Computed values

| Formula | Space group | Theory | Result |
|---|---|---|---|
| tetragonal Hf₃Se₂ | #139 | optB88-vdW | cell volume 218.5 Å³; number of atoms in the cell 10; volume per atom 21.85 Å³ |
| tetragonal Na₂MnGe₂Se₆ | #140 | GGA-PBE | cell volume (44 atoms) 1215 Å³ |
| tetragonal MgZn₃Se₄ | #121 | HSEsol | unit cell volume 371.0 Å³; number of formula units Z 2 |
| trigonal Te | - | PW91 | unit cell volume 104.9 Å³; number of atoms in the cell 3; volume per atom 34.97 Å³ |
| rhombohedral YSc₃O₆ | #146 | SevenNet-0 (machine-learned potential) | unit cell volume (hexagonal axes, Z = 3) 391.3 Å³ |
| Fe2CoNi | P-6m2 | SevenNet-0 (machine-learned potential) | unit cell volume (4 atoms) 45.15 Å³; volume per atom 11.29 Å³ |
| monoclinic Y₄NiPd₃Si₂ | #8 | GGA-PBEsol | conventional cell volume (20 atoms) 380.4 Å³; volume per atom 19.02 Å³ |
| La2S2Se | Immm | r²SCAN+D4+SOC | unit cell volume 331.0 Å³; number of atoms in the cell 10 |
| tetragonal CuAuIn₄ | #123 | PET-OMat-S (machine-learned potential) | unit cell volume 139.5 Å³; number of formula units Z 1 |
| Nb3IrNi2 | P4/mmm | GGA-PBEsol | unit-cell volume 86.76 Å³; number of atoms in the cell 6 |
| tetragonal SrCuAsF | #129 | GGA-PBEsol | unit cell volume (8 atoms) 141.0 Å³; volume per atom 17.62 Å³ |
| trigonal Ge₇Si | #156 | GGA-PBE | cell volume V (8 atoms) 187.6 Å³ |
| rhombohedral Zn₃In₂O₆ | #160 | r²SCAN | unit cell volume (hexagonal axes, Z = 3) 419.8 Å³ |
| Co3Al2B2 | Cmmm | r²SCAN | volume of the conventional unit cell 135.2 Å³; number of atoms in the cell 14 |
| tetragonal MgHgZn₂S₄ | #82 | HSE | conventional cell volume 351.5 Å³; number of atoms in the cell 16 |
| trigonal BaLa₂O₂F₄ | #164 | r²SCAN+rVV10 | unit cell volume (9 atoms) 151.7 Å³ |
| double perovskite Ba₂ZnMoO₆ | - | PET-OMat-S (machine-learned potential) | unit cell volume 553.4 Å³; number of atoms in the cell 40 |
| tetragonal MoWSe₆ | #99 | PET-OMAD-S (machine-learned potential) | unit cell volume 256.9 Å³; number of formula units Z 1 |
| trigonal TaSi₂CGe₂ | #156 | AM05 | volume of the conventional unit cell 91.96 Å³; number of formula units Z 1; volume per atom 15.33 Å³ |
| monoclinic Co₄NiCu₅ | #8 | EAM (force field) | cell volume V (Z = 2) 229.9 Å³; volume per atom 11.50 Å³ |
| orthorhombic Rb₂CoF₅ | #47 | r²SCAN+U | unit-cell volume 149.4 Å³; number of formula units Z 1 |
| η-AuSn₄ | #68 | vdW-DF3-opt2 | unit cell volume 514.4 Å³; number of atoms in the cell 20 |
| alpha-MoSi₂ | #139 | GGA-PBEsol | unit-cell volume 79.71 Å³; number of atoms in the cell 6; volume per atom 13.29 Å³ |
| monoclinic In₂TeS | #8 | r²SCAN+D3(BJ) | conventional cell volume 248.8 Å³; number of atoms in the cell 8; volume per atom 31.10 Å³ |